{"compound": "(010) ε-Cu₃Sn surface", "space_group": "Cmcm", "method": "DFT (r2SCAN)", "remark": "on (010), next to Cu", "Ea(CO₂* dissociation, r2SCAN) [eV]": 1.31, "energy barrier for dissociating gaseous CO₂ on the surface (r²SCAN) [eV]": 1.234, "final-state energy for CO₂ dissociation onto adjacent sites (r2SCAN) [eV]": 0.96, "r2SCAN TS energy for CO₂ dissociation relative to the gas-phase molecule and clean surface [eV]": 1.23}